Calculations on Np2O2IBr (Imma) with rMS-RPBEl yield a net moment of 1.33 μB/atom. With DFT (r2SCAN), we obtain for La2Pt3Al4Si2 (Cmmm) a reflectance (450 nm) of 42 %, a reflectance (550 nm) of 49 %, a reflectance (633 nm) of 55 % and a reflectance (650 nm) of 55 %. With DFT (r2SCAN), we obtain for Bi2CuO4 (P4/ncc) a mean electron mass of 4.90 m_e. With r2SCAN with HSE06 band edges, we obtain for Ti on the Si site in fresnoite (Ba<sub>2</sub>TiSi<sub>2</sub>O<sub>8</sub>) (remark: further charges may be stable) a transition level above valence band (+1/0) of 0.99 eV, a transition level below conduction band (+1/0) of 4.86 eV, a transition level above valence band (0/-1) of 5.13 eV and a transition level below conduction band (0/-1) of 0.72 eV. With DFT (r2SCAN), we obtain for K2UMoO6(IO3)2 (P2_1/c) an electron density of states mass of 24 m_e, an effective density of conduction states at 300 K of 3e+21 per cm³, a distance to the next conduction band of 0.00 eV, a hole mass of 5.4 m_e, a hole density of states mass of 6.5 m_e and an effective density of valence states at 300 K of 4.2e+20 per cm³. With hybrid DFT (HSE06), we obtain for the Ba 3d5/2 core level of rhombohedral BaBiO3 (R-3) a binding energy from the valence band top of 775.02 eV. With r2SCAN with HSE06 band edges, we obtain for a Cu-site vacancy in tetragonal CuPN<sub>2</sub> (I-42d) (remark: further charges may be stable) an emission width at 300 K (electron capture at charge 0) of 0.38 eV. Calculations on a VPd<sub>2</sub> contact on GaSb(110) with r2SCAN with HSE06 band edges (remark: this method failed its lab check) yield an electron barrier of 0.40 eV and a hole barrier of 0.14 eV.